r²SCAN gives Fe3Ni5 (Cmmm) a total spin moment of 12.38 μB/formula unit.